Calculated properties

[r²SCAN] palladium aluminum antimonide (Pd₆AlSb₂) (P-62m, No. 189): mean Bader atomic volume of palladium = 17.7 Å³, mean Bader atomic volume of aluminum = 5.8 Å³, mean Bader atomic volume of antimony = 18.0 Å³
[r²SCAN] praseodymium iron antimonide (PrFeSb₃) (Pbcm, No. 57): mean Bader atomic volume of praseodymium = 21.8 Å³, mean Bader atomic volume of iron = 13.4 Å³, mean Bader atomic volume of antimony = 30.2 Å³
[r²SCAN+rVV10] C11H16BrClNOPt (P-1): mean Bader atomic volume of nitrogen = 11.5 Å³, mean Bader atomic volume of hydrogen = 6.5 Å³, mean Bader atomic volume of platinum = 19.9 Å³, mean Bader atomic volume of carbon = 9.4 Å³, mean Bader atomic volume of oxygen = 13.7 Å³, mean Bader atomic volume of bromine = 36.6 Å³
[r²SCAN] K2S2O5 (P21/m): mean Bader atomic volume of potassium = 20.1 Å³, mean Bader atomic volume of sulfur = 11.5 Å³, mean Bader atomic volume of oxygen = 18.8 Å³
[r²SCAN+rVV10] potassium lead neptunium sulfide (K₂PbNp₃S₈) (R3m, No. 160): mean Bader atomic volume of potassium = 22.3 Å³, mean Bader atomic volume of lead = 33.8 Å³, mean Bader atomic volume of neptunium = 19.4 Å³, mean Bader atomic volume of sulfur = 34.8 Å³
[r²SCAN+U] barium manganese scandium oxide (Ba₂MnScO₆) (Fm-3m, No. 225): mean Bader atomic volume of barium = 20.8 Å³, mean Bader atomic volume of manganese = 6.7 Å³, mean Bader atomic volume of scandium = 8.3 Å³, mean Bader atomic volume of oxygen = 12.4 Å³
[r²SCAN+rVV10] C₁₇H₁₃FO₂ (P-1, No. 2): mean Bader atomic volume of carbon = 10.2 Å³, mean Bader atomic volume of hydrogen = 6.0 Å³, mean Bader atomic volume of oxygen = 14.8 Å³, mean Bader atomic volume of fluorine = 15.7 Å³
[r²SCAN] BaMgZnV₂O₈ (Iba2, No. 45): mean Bader atomic volume of barium = 22.7 Å³, mean Bader atomic volume of magnesium = 4.7 Å³, mean Bader atomic volume of zinc = 8.6 Å³, mean Bader atomic volume of vanadium = 7.4 Å³, mean Bader atomic volume of oxygen = 14.0 Å³
[r²SCAN+U+rVV10] Na2CeTiCl8 (P2/m): mean Bader atomic volume of sodium = 9.1 Å³, mean Bader atomic volume of cerium = 20.4 Å³, mean Bader atomic volume of titanium = 9.7 Å³, mean Bader atomic volume of chlorine = 32.7 Å³
[r²SCAN] Sr-Cu-Zn compound Sr₂Cu₂Zn₃ (C2/m, No. 12): mean Bader atomic volume of strontium = 21.1 Å³, mean Bader atomic volume of copper = 20.1 Å³, mean Bader atomic volume of zinc = 21.5 Å³
[r²SCAN] Zr-Ni-Bi compound Zr₂NiBi (P2₁/m, No. 11): mean Bader atomic volume of zirconium = 16.3 Å³, mean Bader atomic volume of nickel = 20.1 Å³, mean Bader atomic volume of bismuth = 30.7 Å³
[r²SCAN+U] calcium iron rhodium oxide (Ca₂FeRhO₆) (P-1, No. 2): mean Bader atomic volume of calcium = 11.5 Å³, mean Bader atomic volume of iron = 7.2 Å³, mean Bader atomic volume of rhodium = 10.0 Å³, mean Bader atomic volume of oxygen = 12.1 Å³
[r²SCAN+U] KCeP4O12 (P21): mean Bader atomic volume of potassium = 20.1 Å³, mean Bader atomic volume of cerium = 17.3 Å³, mean Bader atomic volume of phosphorus = 2.9 Å³, mean Bader atomic volume of oxygen = 16.7 Å³
[r²SCAN] ZnInGaSe₂S₂ (P1, No. 1): mean Bader atomic volume of zinc = 14.2 Å³, mean Bader atomic volume of indium = 19.8 Å³, mean Bader atomic volume of gallium = 13.5 Å³, mean Bader atomic volume of selenium = 32.3 Å³, mean Bader atomic volume of sulfur = 29.4 Å³
[r²SCAN] nickel iridium silicide (NiIrSi) (Pnma, No. 62): mean Bader atomic volume of nickel = 10.2 Å³, mean Bader atomic volume of iridium = 18.1 Å³, mean Bader atomic volume of silicon = 8.2 Å³
[r²SCAN] thulium chromium carbide (Tm₂Cr₂C₃) (C2/m, No. 12): mean Bader atomic volume of thulium = 14.4 Å³, mean Bader atomic volume of chromium = 10.7 Å³, mean Bader atomic volume of carbon = 13.5 Å³